BaPtCl₄ [I4̄m2] / r2SCAN+rVV10 / distance to the convex hull 77 meV per atom / crystal binding energy relative to isolated atoms 4.02 eV per atom / density 4.21 g/cc / formation energy with SOC -1.743 eV per atom